{"compound": "calcium cobalt silicide (CaCoSi)", "space_group": "#129", "method": "PET-OMat-S (machine-learned potential)", "unit-cell volume [Å³]": 118.5, "number of formula units Z": 2}
{"compound": "3R-NbSe2", "method": "r2SCAN+rVV10", "cell volume (hexagonal axes, Z = 3) [Å³]": 202.4}
{"compound": "CuCd(SeO3)2", "space_group": "#14", "method": "vdW-DF3-opt2", "volume of the unit cell [Å³]": 566.0, "number of atoms in the cell": 40}
{"compound": "thallium mercury tin sulfide (Tl2HgSnS4)", "space_group": "#5", "method": "DFT-PBEsol", "cell volume V (Z = 2) [Å³]": 415.9, "volume per atom [Å³]": 25.99}